Simulation summary

Formula  Method  Remark  Result
glassy B80N20 (ρ = 2.949 g/cm³)  r²SCAN+rVV10  a learned potential made the glass; the glass is under strong stress; this method failed its lab check; its conductivities tend to be low  Allen-Feldman thermal conductivity (100 K) 0.488 W/(m K); Allen-Feldman thermal conductivity (150 K) 0.938 W/(m K); Allen-Feldman thermal conductivity (200 K) 1.38 W/(m K); Allen-Feldman thermal conductivity (250 K) 1.75 W/(m K); Allen-Feldman thermal conductivity (400 K) 2.48 W/(m K); Allen-Feldman thermal conductivity (500 K) 2.74 W/(m K)
glassy Al2O3–SnO2–In2O3–Ga2O3 (30.8 mol% Al2O3, 46.2 mol% SnO2, 15.4 mol% In2O3, 7.7 mol% Ga2O3)  r²SCAN+rVV10  a learned potential made the glass; this method failed its lab check; its conductivities tend to be low  Allen-Feldman thermal conductivity (600 K) 1.04 W/(m K)
amorphous Sb11Se89  r²SCAN+rVV10  this method failed its lab check; its conductivities tend to be low  Allen-Feldman thermal conductivity (100 K) 0.121 W/(m K); Allen-Feldman thermal conductivity (150 K) 0.126 W/(m K); Allen-Feldman thermal conductivity (200 K) 0.128 W/(m K); Allen-Feldman thermal conductivity (250 K) 0.129 W/(m K); Allen-Feldman thermal conductivity (400 K) 0.131 W/(m K); Allen-Feldman thermal conductivity (500 K) 0.131 W/(m K)
amorphous Ge34Ga24Se42  r²SCAN+rVV10  a learned potential made the glass; this method failed its lab check; its conductivities tend to be low  Allen-Feldman thermal conductivity (600 K) 0.263 W/(m K)
glassy ZnO–ZrO2–In2O3 (48.8 mol% ZnO, 34.9 mol% ZrO2, 16.3 mol% In2O3)  r²SCAN+rVV10  a learned potential made the glass; this method failed its lab check; its conductivities tend to be low  Allen-Feldman thermal conductivity (600 K) 0.976 W/(m K)
glassy N24Si76 (ρ = 2.463 g/cm³)  r²SCAN+rVV10  a learned potential made the glass; this method failed its lab check; its conductivities tend to be low  Allen-Feldman thermal conductivity (100 K) 0.433 W/(m K); Allen-Feldman thermal conductivity (150 K) 0.603 W/(m K); Allen-Feldman thermal conductivity (200 K) 0.707 W/(m K); Allen-Feldman thermal conductivity (250 K) 0.772 W/(m K); Allen-Feldman thermal conductivity (400 K) 0.863 W/(m K); Allen-Feldman thermal conductivity (500 K) 0.889 W/(m K)
glassy Si0.62Al0.27Ca0.11O0.93N0.55  r²SCAN+rVV10  a learned potential made the glass; this method failed its lab check; its conductivities tend to be low  Allen-Feldman thermal conductivity (100 K) 0.466 W/(m K); Allen-Feldman thermal conductivity (150 K) 0.707 W/(m K); Allen-Feldman thermal conductivity (200 K) 0.884 W/(m K); Allen-Feldman thermal conductivity (250 K) 1.01 W/(m K); Allen-Feldman thermal conductivity (400 K) 1.24 W/(m K); Allen-Feldman thermal conductivity (500 K) 1.32 W/(m K)
amorphous Sb2Te3  r²SCAN+rVV10  a learned potential made the glass; this method failed its lab check; its conductivities tend to be low  Allen-Feldman thermal conductivity (600 K) 0.165 W/(m K)
glassy (TeO2)0.7(B2O3)0.3  r²SCAN+rVV10  a learned potential made the glass; this method failed its lab check; its conductivities tend to be low  Allen-Feldman thermal conductivity (600 K) 0.564 W/(m K)
glassy Hf0.51Y0.28Al0.21O0.75N0.67  r²SCAN+rVV10  a learned potential made the glass; this method failed its lab check; its conductivities tend to be low  Allen-Feldman thermal conductivity (600 K) 0.894 W/(m K)
glassy As50Te30Sb12Sn8  r²SCAN+rVV10  a learned potential made the glass; this method failed its lab check; its conductivities tend to be low  Allen-Feldman thermal conductivity (100 K) 0.142 W/(m K); Allen-Feldman thermal conductivity (150 K) 0.148 W/(m K); Allen-Feldman thermal conductivity (200 K) 0.151 W/(m K); Allen-Feldman thermal conductivity (250 K) 0.152 W/(m K); Allen-Feldman thermal conductivity (400 K) 0.153 W/(m K); Allen-Feldman thermal conductivity (500 K) 0.153 W/(m K)
glassy Si0.53Mg0.47O0.72N0.54  r²SCAN+rVV10  a learned potential made the glass; this method failed its lab check; its conductivities tend to be low  Allen-Feldman thermal conductivity (100 K) 0.514 W/(m K); Allen-Feldman thermal conductivity (150 K) 0.777 W/(m K); Allen-Feldman thermal conductivity (200 K) 0.963 W/(m K); Allen-Feldman thermal conductivity (250 K) 1.09 W/(m K); Allen-Feldman thermal conductivity (400 K) 1.31 W/(m K); Allen-Feldman thermal conductivity (500 K) 1.38 W/(m K)
glassy Se68In19Ge13  r²SCAN+rVV10  a learned potential made the glass; this method failed its lab check; its conductivities tend to be low  Allen-Feldman thermal conductivity (100 K) 0.146 W/(m K); Allen-Feldman thermal conductivity (150 K) 0.155 W/(m K); Allen-Feldman thermal conductivity (200 K) 0.159 W/(m K); Allen-Feldman thermal conductivity (250 K) 0.161 W/(m K); Allen-Feldman thermal conductivity (400 K) 0.163 W/(m K); Allen-Feldman thermal conductivity (500 K) 0.163 W/(m K)
glassy Se39Ge27Si22Sb12  r²SCAN+rVV10  a learned potential made the glass; this method failed its lab check; its conductivities tend to be low  Allen-Feldman thermal conductivity (600 K) 0.192 W/(m K)
glassy SnO2-In2O3-ZnO (13.6 mol% In2O3 and 12.5 mol% ZnO, balance SnO2)  r²SCAN+rVV10  a learned potential made the glass; this method failed its lab check; its conductivities tend to be low  Allen-Feldman thermal conductivity (100 K) 0.433 W/(m K); Allen-Feldman thermal conductivity (150 K) 0.577 W/(m K); Allen-Feldman thermal conductivity (200 K) 0.678 W/(m K); Allen-Feldman thermal conductivity (250 K) 0.749 W/(m K); Allen-Feldman thermal conductivity (400 K) 0.859 W/(m K); Allen-Feldman thermal conductivity (500 K) 0.892 W/(m K)
amorphous C55B35Si10 at 2.907 g/cm³  r²SCAN+rVV10  a learned potential made the glass; this method failed its lab check; its conductivities tend to be low  Allen-Feldman thermal conductivity (600 K) 2.31 W/(m K)
glassy Si0.95Ba0.05O1.44N0.34  r²SCAN+rVV10  a learned potential made the glass; this method failed its lab check; its conductivities tend to be low  Allen-Feldman thermal conductivity (600 K) 1.05 W/(m K)
glassy ZrO2-La2O3 (molar ratio 86.4:13.6)  r²SCAN+rVV10  a learned potential made the glass; this method failed its lab check; its conductivities tend to be low  Allen-Feldman thermal conductivity (600 K) 1.05 W/(m K)
glassy Te55Si32Ge13  r²SCAN+rVV10  a learned potential made the glass; this method failed its lab check; its conductivities tend to be low  Allen-Feldman thermal conductivity (100 K) 0.120 W/(m K); Allen-Feldman thermal conductivity (150 K) 0.126 W/(m K); Allen-Feldman thermal conductivity (200 K) 0.129 W/(m K); Allen-Feldman thermal conductivity (250 K) 0.131 W/(m K); Allen-Feldman thermal conductivity (400 K) 0.133 W/(m K); Allen-Feldman thermal conductivity (500 K) 0.133 W/(m K)
glassy Te63In17Sb12Se8  r²SCAN+rVV10  a learned potential made the glass; this method failed its lab check; its conductivities tend to be low  Allen-Feldman thermal conductivity (100 K) 0.136 W/(m K); Allen-Feldman thermal conductivity (150 K) 0.141 W/(m K); Allen-Feldman thermal conductivity (200 K) 0.143 W/(m K); Allen-Feldman thermal conductivity (250 K) 0.144 W/(m K); Allen-Feldman thermal conductivity (400 K) 0.146 W/(m K); Allen-Feldman thermal conductivity (500 K) 0.146 W/(m K)
glassy TiO2–SiO2–Ta2O5 (54.8 mol% TiO2, 37.6 mol% SiO2, 7.5 mol% Ta2O5)  r²SCAN+rVV10  a learned potential made the glass; this method failed its lab check; its conductivities tend to be low  Allen-Feldman thermal conductivity (600 K) 0.969 W/(m K)
amorphous Zr47Al29Ta24 oxide  r²SCAN+rVV10  a learned potential made the glass; this method failed its lab check; its conductivities tend to be low  Allen-Feldman thermal conductivity (100 K) 0.417 W/(m K); Allen-Feldman thermal conductivity (150 K) 0.605 W/(m K); Allen-Feldman thermal conductivity (200 K) 0.746 W/(m K); Allen-Feldman thermal conductivity (250 K) 0.849 W/(m K); Allen-Feldman thermal conductivity (400 K) 1.02 W/(m K); Allen-Feldman thermal conductivity (500 K) 1.08 W/(m K)
glassy Ge46Se31Ga12As11  r²SCAN+rVV10  a learned potential made the glass; this method failed its lab check; its conductivities tend to be low  Allen-Feldman thermal conductivity (600 K) 0.262 W/(m K)
amorphous Al57Zn37Si6 oxide  r²SCAN+rVV10  a learned potential made the glass; this method failed its lab check; its conductivities tend to be low  Allen-Feldman thermal conductivity (100 K) 0.444 W/(m K); Allen-Feldman thermal conductivity (150 K) 0.643 W/(m K); Allen-Feldman thermal conductivity (200 K) 0.791 W/(m K); Allen-Feldman thermal conductivity (250 K) 0.898 W/(m K); Allen-Feldman thermal conductivity (400 K) 1.08 W/(m K); Allen-Feldman thermal conductivity (500 K) 1.13 W/(m K)
glassy B42C21H7Si30 (ρ = 2.500 g/cm³)  r²SCAN+rVV10  a learned potential made the glass; this method failed its lab check; its conductivities tend to be low  Allen-Feldman thermal conductivity (100 K) 0.441 W/(m K); Allen-Feldman thermal conductivity (150 K) 0.685 W/(m K); Allen-Feldman thermal conductivity (200 K) 0.861 W/(m K); Allen-Feldman thermal conductivity (250 K) 0.983 W/(m K); Allen-Feldman thermal conductivity (400 K) 1.18 W/(m K); Allen-Feldman thermal conductivity (500 K) 1.23 W/(m K)
glassy Nb2O5–La2O3–Al2O3 (50 mol% Nb2O5, 27 mol% La2O3, 23 mol% Al2O3)  r²SCAN+rVV10  a learned potential made the glass; this method failed its lab check; its conductivities tend to be low  Allen-Feldman thermal conductivity (100 K) 0.393 W/(m K); Allen-Feldman thermal conductivity (150 K) 0.538 W/(m K); Allen-Feldman thermal conductivity (200 K) 0.643 W/(m K); Allen-Feldman thermal conductivity (250 K) 0.718 W/(m K); Allen-Feldman thermal conductivity (400 K) 0.845 W/(m K); Allen-Feldman thermal conductivity (500 K) 0.886 W/(m K)
glassy La2O3–ZrO2–MgO–HfO2 (19 mol% La2O3, 34.5 mol% ZrO2, 25 mol% MgO, 21.4 mol% HfO2)  r²SCAN+rVV10  a learned potential made the glass; this method failed its lab check; its conductivities tend to be low  Allen-Feldman thermal conductivity (100 K) 0.406 W/(m K); Allen-Feldman thermal conductivity (150 K) 0.567 W/(m K); Allen-Feldman thermal conductivity (200 K) 0.681 W/(m K); Allen-Feldman thermal conductivity (250 K) 0.760 W/(m K); Allen-Feldman thermal conductivity (400 K) 0.880 W/(m K); Allen-Feldman thermal conductivity (500 K) 0.915 W/(m K)
glassy Sb48Te35Ge17  r²SCAN+rVV10  a learned potential made the glass; this method failed its lab check; its conductivities tend to be low  Allen-Feldman thermal conductivity (100 K) 0.149 W/(m K); Allen-Feldman thermal conductivity (150 K) 0.155 W/(m K); Allen-Feldman thermal conductivity (200 K) 0.157 W/(m K); Allen-Feldman thermal conductivity (250 K) 0.158 W/(m K); Allen-Feldman thermal conductivity (400 K) 0.159 W/(m K); Allen-Feldman thermal conductivity (500 K) 0.159 W/(m K)
glassy Si0.71Ca0.29O0.44N0.85  r²SCAN+rVV10  a learned potential made the glass; this method failed its lab check; its conductivities tend to be low  Allen-Feldman thermal conductivity (100 K) 0.433 W/(m K); Allen-Feldman thermal conductivity (150 K) 0.642 W/(m K); Allen-Feldman thermal conductivity (200 K) 0.794 W/(m K); Allen-Feldman thermal conductivity (250 K) 0.904 W/(m K); Allen-Feldman thermal conductivity (400 K) 1.10 W/(m K); Allen-Feldman thermal conductivity (500 K) 1.16 W/(m K)
glassy ZnO-In2O3-Ga2O3 (19.3 mol% In2O3 and 14 mol% Ga2O3, balance ZnO)  r²SCAN+rVV10  a learned potential made the glass; this method failed its lab check; its conductivities tend to be low  Allen-Feldman thermal conductivity (600 K) 0.861 W/(m K)
amorphous Hf70Nb30 oxide  r²SCAN+rVV10  a learned potential made the glass; this method failed its lab check; its conductivities tend to be low  Allen-Feldman thermal conductivity (100 K) 0.383 W/(m K); Allen-Feldman thermal conductivity (150 K) 0.535 W/(m K); Allen-Feldman thermal conductivity (200 K) 0.651 W/(m K); Allen-Feldman thermal conductivity (250 K) 0.738 W/(m K); Allen-Feldman thermal conductivity (400 K) 0.881 W/(m K); Allen-Feldman thermal conductivity (500 K) 0.926 W/(m K)
glassy Si0.39Y0.36Al0.25O1.23N0.31  r²SCAN+rVV10  a learned potential made the glass; this method failed its lab check; its conductivities tend to be low  Allen-Feldman thermal conductivity (100 K) 0.419 W/(m K); Allen-Feldman thermal conductivity (150 K) 0.593 W/(m K); Allen-Feldman thermal conductivity (200 K) 0.716 W/(m K); Allen-Feldman thermal conductivity (250 K) 0.805 W/(m K); Allen-Feldman thermal conductivity (400 K) 0.953 W/(m K); Allen-Feldman thermal conductivity (500 K) 1.00 W/(m K)